With r²SCAN, we obtain for Mg4Pd15Te (P4/mmm) a plasma frequency of 3.54 eV, a √⟨v_F²⟩ of 3.05 ×10⁵ m/s, an electrical resistivity times electron MFP of 15.2 ×10⁻¹⁶ Ω m², an ω$_{p}$,min of 3.09 eV, a plasma frequency along the direction where it is highest of 3.74 eV and a resistivity × MFP along the best axis of 13.4 ×10⁻¹⁶ Ω m².

Calculations on hexagonal ZnTi$_{5}$ (P-62m, #189) with r²SCAN yield an imaginary part of the interband dielectric function at 3 eV of 16 and an imaginary part of the interband dielectric function at 5 eV of 5.5.